Computed values

Compound, Symmetry, Method, Result
B2 MnAu, Pm-3m, RPBE, unit cell volume 34.12 Å³; number of formula units Z 1
monoclinic YSeF, C2/m, vdW-DF-cx, conventional cell volume 250.4 Å³; number of formula units Z 4
La2Ge2Te7, C2/m, PET-OMat-S (machine-learned potential), volume of the conventional unit cell (Z = 2) 906.5 Å³
orthorhombic Ca2HfZrS6, Pmc21, MACE-MPA-0 (machine-learned potential), volume of the conventional unit cell 438.1 Å³; number of formula units Z 2